compound  symmetry  case  experiment  method  remark  result
NaSbP2S6  P21  -  -  r²SCAN  -  shear modulus G 9.7 GPa; Young's modulus E 24.4 GPa; transverse contraction ratio 0.25; volumetric mass density 2.79 g/cm³; B 16.4 GPa; universal anisotropic index 0.66
CdGaON  Pca21  -  -  HSE06 with spin–orbit coupling  -  undoped electrical conductivity over relaxation time at 900 K 0.00026 ×10¹⁸ per Ω m s
Cs2AgBi  Cmcm, No. 63  -  -  r2SCAN+rVV10 shifted to the HSE06 gap  -  calculated E_onset − Eg 0.39 eV; direct-transition absorption onset at α = 10 × 10⁴ cm⁻¹ 2.07 eV; direct optical absorption coefficient α at λ = 589 nm 15 per μm; ideal PCE at 0.5 μm absorber thickness (direct transitions only) 21.1 %
MgS  R3m  P on S's site, site 3a at 0 0 0.31  -  r2SCAN with HSE06 band edges  -  full width at half maximum of the emission band at room temperature for electron capture at charge 0 0.46 eV
a-Ta–Si–Sr–O (17.4 at.% Ta, 8.2 at.% Si, 7.2 at.% Sr and 67.2 at.% O)  -  -  -  r2SCAN+rVV10  a learned potential made the glass  gravimetric density 5.934 g/cm³; elastic modulus 71.800 GPa; average cation coordination 5.591; mean bond length 2.092 angstrom; formation energy per atom -3.092 eV per atom
MgMn2Ge4O12  C2, No. 5  -  -  r2SCAN+U  -  enthalpy of formation -2.02 eV per atom
MgIrP  P21/c, No. 14  -  -  r²SCAN  -  C11 204 GPa; C12 67.7 GPa; C13 89.7 GPa; C22 172 GPa; C23 101 GPa; C33 201 GPa
Fe2Co3Ge  P-3m1, No. 164  -  -  r²SCAN  -  frequency of the highest phonon mode 311 cm-1; DOS-weighted average phonon frequency ωav 218 cm-1; Debye temperature ΘD based on the mean phonon frequency ⟨ω⟩ 418 K; width of the largest phonon bandgap 0 cm-1; E_ZPE 40.5 meV atom⁻¹; specific heat cv at 298 K 0.377 kJ/(kg K)
neodymium aluminum oxide perovskite  R-3c, No. 167  holes in the valence band  -  r2SCAN with spin–orbit coupling  -  Seebeck coefficient (1e+18 cm⁻³ doping, 300 K) 717 μV K⁻¹; Seebeck coefficient (1e+19 cm⁻³ doping, 300 K) 519 μV K⁻¹; Seebeck coefficient (1e+20 cm⁻³ doping, 300 K) 323 μV K⁻¹; Seebeck coefficient (1e+21 cm⁻³ doping, 300 K) 147 μV K⁻¹
RbY2TlSe4  P-6m2  -  -  PET-OMat-S (machine-learned potential)  -  cell volume per atom 30.3 Å³/atom
CoNi2CuN  P4/mmm, No. 123  -  -  r²SCAN  -  unscreened Drude plasma frequency ħω_p 3.21 eV; lowest principal unscreened plasma frequency 2.97 eV; lowest bulk plasmon energy 12.21 eV; plasmonic quality factor −ε1/ε2 at 633 nm 0.10; solar absorptance of an opaque sample 48 %; fraction of daylight transmitted by a 10-nm-thick film 39 %
Cu3Al  Pmmn, No. 59  neutral copper vacancy, Wyckoff position 2a at (0.25, 0.25, 0.17), Cu-rich limit  -  r²SCAN  -  defect formation energy without geometry optimisation 1.14 eV; ΔM_tot 0.0 μB
Fe2Al  Pnma, No. 62  -  -  r2SCAN with spin–orbit coupling  -  magnetocrystalline anisotropy energy per unit volume 0.55 MJ/m³; magnetocrystalline anisotropy energy 0.064 meV per magnetic atom; magnetic anisotropy field HK 0.90 T; dimensionless magnetic hardness (κ) 0.54; theoretical (BH)_max 462 kJ/m³; magnetic polarization J (spin only) 1.52 T
Ge3TeSe2(11-20) slab  P3m1, No. 156  terminated by Ge3TeSe2 over Ge3TeSe2, from the bulk band edges  -  HSE06  -  surface EA 4.05 eV
iron(III) hydrogen diphosphate  P21/c, No. 14  -  -  r2SCAN+U  -  C44 41.5 GPa; C55 31.9 GPa; C66 38.0 GPa; C15 0.0 GPa; C25 4.5 GPa; C35 2.7 GPa
Mn2Au5  C2/m, No. 12  -  -  r²SCAN  -  ε″ (interband, 3 eV) 12; ε″ (interband, 5 eV) 6.7
Pd7Te  Fm-3m, No. 225  -  -  HSE06  -  density of electronic states g(E) within roughly 0.4 eV on either side of the Fermi level 0.918 states/eV per atom
La3Si5  Cmcm  -  -  r²SCAN  -  plasma frequency 2.86 eV; Fermi-surface rms average of vF 3.66 ×10⁵ m/s; product of electrical resistivity ρ and carrier mean free path λ 23.7 ×10⁻¹⁶ Ω m²; minimum unscreened plasma frequency 2.45 eV; plasma frequency along the direction where it is highest 3.28 eV; electrical resistivity times electron mean free path (ρ·λ) for transport along the best axis 18.1 ×10⁻¹⁶ Ω m²
Eu4Sb2O  I4/mmm, No. 139  -  -  r2SCAN+rVV10  -  plasma frequency 0.49 eV; Fermi-surface rms average of vF 2.06 ×10⁵ m/s; product of electrical resistivity ρ and carrier mean free path λ 454 ×10⁻¹⁶ Ω m²; minimum unscreened plasma frequency 0.46 eV; plasma frequency along the direction where it is highest 0.53 eV; electrical resistivity times electron mean free path (ρ·λ) for transport along the best axis 430 ×10⁻¹⁶ Ω m²
Sn4P7N  R3, No. 146  -  -  r²SCAN  -  calculated electronic band gap 0.00 eV
K2AgAs  Cmcm, No. 63  electron carriers  -  HSE06 with spin–orbit coupling  -  maximum PF/τ at room temperature 5.1 ×10¹⁰ W/(m K² s); maximum PF/τ at 600 K 18 ×10¹⁰ W/(m K² s); maximum PF/τ at 900 K 36 ×10¹⁰ W/(m K² s)
NiFeCl5  C2/c, No. 15  -  -  HSE06  -  calculated electronic band gap 2.41 eV
CoAu2CuSn4  P3m1, No. 156  neutral gold vacancy (next to 1 Au, 1 Cu and 6 Sn), pure-element reservoirs, 32-atom supercell  -  r²SCAN  -  E_form 0.80 eV
rutile CrO2  P42/mnm  -  saturation magnetisation = 0.643 T  r²SCAN  -  saturation magnetization 0.83 T; spin polarisation P(EF) 100 %
CsSc(SeO3)2  Pnma  -  -  HSEsol  -  enthalpy of formation -1.86 eV per atom
Sr2Zn3  Cmce, No. 64  -  -  r²SCAN  -  density of electronic states g(E) within roughly 0.2 eV on either side of the Fermi level 0.578 states/eV per atom
Mg6GeO8  Fm-3m, No. 225  magnesium antisite on the germanium site  -  r2SCAN with HSE06 band edges  further charges may be stable  trap level Et − Ev (1-/2-) 2.81 eV; trap depth Ec − Et (1-/2-) 3.38 eV
RbRh5S8  C2/m, No. 12  temperature: 600, bands: hse06, carriers: holes, doping: 19  -  strained cells' stresses (r2SCAN)  -  longitudinal elastic constant cl (input to AMSET) 125 GPa
V3Sb(PO4)4  Pm  -  -  r2SCAN+U  -  saturation magnetization 0.23 T
Zr3RhGa3  Cmcm, No. 63  -  -  r²SCAN  -  ε″ (interband, 3 eV) 12; ε″ (interband, 5 eV) 8.3
ordered ZnTe0.25Se0.5S0.25  I-42m, No. 121  holes in the valence band  -  HSE06 with spin–orbit coupling  -  maximum PF/τ at room temperature 6.9 ×10¹⁰ W/(m K² s); maximum PF/τ at 600 K 22 ×10¹⁰ W/(m K² s); maximum PF/τ at 900 K 42 ×10¹⁰ W/(m K² s)
Ba2LaAg5S6  C2/m, No. 12  potassium on the barium site, at the chemical potential limit most favorable to the defect  -  r2SCAN with HSE06 band edges  -  E_form at the VBM (q = 0) 0.77 eV; E_form at the VBM (q = -1) 0.83 eV